Computed values

Compound & Space group & Method & Stiffness coefficient c$_{11}$ [GPa] & Stiffness coefficient c$_{12}$ [GPa] & Stiffness coefficient c$_{13}$ [GPa] & Stiffness coefficient c$_{22}$ [GPa] & Stiffness coefficient c$_{23}$ [GPa] & Stiffness coefficient c$_{33}$ [GPa] \\
\hline
ScAgGeS$_{3}$ & Cmcm, No. 63 & r²SCAN & 94.0 & 24.8 & 32.3 & 48.3 & 29.4 & 171 \\